Computed values

Compound; Theory; Ni 3d orbital occupancy per atom; Ni 3d-band center vs. EF (occupied states) [eV]; Co 3d orbital occupancy per atom; Co 3d-band center vs. EF (occupied states) [eV]; Se 4p orbital occupancy per atom; Se 4p-band center vs. EF (occupied states) [eV]
monoclinic Co₂NiSe₄; r²SCAN; 8.7; -2.48; 7.8; -1.89; 4.5; -4.08